DFT results

MEAM (force field) predicts that B2 MgY in Pm-3m (+1.6% uniaxial strain along [110]) has a lowest optical phonon frequency at Γ (imaginary shown as negative) of 150.8 cm^-1. CHGNet 0.3.0 (machine-learned potential) gives copper(I) oxide in #224 ((001) in-plane biaxial strain of +0.8%) a lowest optical phonon frequency at Γ (imaginary shown as negative) of 57.05 cm^-1. PBE+D3 predicts that hexagonal close-packed magnesium metal ((0001) biaxial strain, ε∥ = +1.5%, ε⊥ = 0) has a lowest optical phonon frequency at Γ (imaginary shown as negative) of 124.1 cm^-1. PBEsol predicts that SnSrTi2O6 in P4mm has a lowest optical phonon frequency at Γ (imaginary shown as negative) of -100.4 cm^-1, a direction-averaged optical dielectric constant of 6.830, a mean long-wavelength refractive index of 2.614 and an extraordinary minus ordinary refractive index of -0.188. LDA predicts that Al3 As2 Sb1 in #119 has a lowest optical phonon frequency at Γ (imaginary shown as negative) of 69.46 cm^-1. PW91 predicts that ZrW3N4 in Pm-3m has a lowest optical phonon frequency at Γ (imaginary shown as negative) of -341.8 cm^-1. PBEsol predicts that Al1 In2 P3 in #119 has a lowest optical phonon frequency at Γ (imaginary shown as negative) of 62.77 cm^-1, an isotropic average of the lattice thermal conductivity tensor at room temperature of 30.18 W m⁻¹ K⁻¹, a lattice thermal conductivity perpendicular to the c axis at room temperature of 33.69 W m⁻¹ K⁻¹ and a directionally averaged lattice thermal conductivity at room temperature without isotope scattering of 30.27 W m⁻¹ K⁻¹. PBEsol gives Au5 Cd1 in #216 a lowest optical phonon frequency at Γ (imaginary shown as negative) of -45.30 cm^-1.